Simulation summary

Compound, Symmetry, Method, Result
AgInSe2 (silver indium selenide), "R-3m, rhombohedral", DFT-LDA, cell volume (hexagonal axes) 254.4 Å³; number of formula units Z 3; volume per atom 21.20 Å³
defect chalcopyrite mercury thiogallate, "I-4, tetragonal", OFR2, volume of the unit cell (Z = 2) 313.2 Å³; volume per atom 22.37 Å³
intermetallic Ti4AuCu, "P4/mmm, tetragonal", PET-OMat-S (machine-learned potential), unit cell volume (6 atoms) 97.77 Å³; volume per atom 16.30 Å³
titanium manganese phosphide (Ti2Mn12P7), "P-6, hexagonal", r²SCAN, cell volume 262.7 Å³; number of atoms in the cell 21